First-principles data

compound, symmetry, case, theory, "highest direction-averaged hole power factor (PF), modeled by a fit to full matrix elements [μW/(cm K²)]"
YHSe, P63/mmc, carriers: holes, "a model fitted to full electron-phonon transport (PBEsol, on bands fitted to HSE06's)", 8.2